DFT results

Formula & Symmetry & System & Theory & Plasma frequency of the conduction electrons [eV] \\
\hline
rock salt indium monoselenide & Fm$\bar{3}$m & - & r2SCAN, from the optical spectrum & 6.53 \\
B2 SrCd & - & - & r2SCAN, from the optical spectrum & 5.19 \\
Li$_2$Ba$_3$Au$_4$ & I4/mmm & - & r2SCAN, from the optical spectrum & 3.59 \\
YRu3B2 & P6/mmm & - & r2SCAN, from the optical spectrum & 4.52 \\
LiMgGa & P$\bar{3}$m1 & - & r2SCAN, from the optical spectrum & 5.33 \\
ScCrC$_2$ & P6$_3$/mmc & - & r2SCAN, from the optical spectrum & 3.41 \\
Sr$_2$Mg$_3$Al & R$\bar{3}$m & - & r2SCAN, from the optical spectrum & 4.33 \\
nickel disulfide (NiS$_2$) & P$\bar{4}$m2 & - & r2SCAN, from the optical spectrum & 5.14 \\
CdSb$_8$As & R3m & - & r2SCAN+rVV10, from the optical spectrum & 2.67 \\
TiRh$_2$ & Pnma & wavelength: 633, thickness: 10 & r2SCAN, from the optical spectrum & 2.37 \\
CuSbTe & Cmcm & - & r2SCAN, from the optical spectrum & 5.79 \\
CaNiCu4 & P-6m2 & - & r2SCAN, from the optical spectrum & 4.89 \\
rutile tantalum dioxide & - & - & r2SCAN+rVV10, from the optical spectrum & 5.00 \\
CsMgPo$_3$ & Cmcm & - & r2SCAN+rVV10, from the optical spectrum & 5.12 \\
Zn$_3$F$_7$ & Cmmm & wavelength: 633, thickness: 10 & PBEsol, from the optical spectrum & 2.02 \\
Ag2SbTe3 & P-3m1 & - & r2SCAN+rVV10, from the optical spectrum & 4.63 \\